Simulation summary

TiRu3Al2 [P4/mmm], (110) surface, 8.5 Å film
functional: r2SCAN meta-GGA
near-Fermi-level density of states (DOS, window half-width ≈ 0.2 eV): 0.661 states/eV per atom

orthorhombic NbRu$_7$ [Fmm2]
functional: WC
near-Fermi-level density of states (DOS, window half-width ≈ 0.2 eV): 0.881 states/eV per atom

tetragonal InSn [P4/mmm], +2% [100] uniaxial strain, lateral dimensions fixed
functional: DFT-LDA
near-Fermi-level density of states (DOS, window half-width ≈ 0.2 eV): 0.522 states/eV per atom
⟨v$_F$⟩: 10.89 10⁵ m/s
tension-positive uniaxial stress: 1.804 GPa

AgCo4Ni3 [P3m1], -2.25% biaxial strain in the (0001) plane
functional: AM05
near-Fermi-level density of states (DOS, window half-width ≈ 0.2 eV): 1.024 states/eV per atom
spin polarisation in the vicinity of the Fermi level: -66.21 %
largest atomic spin magnetic moment: 1.631 μ_B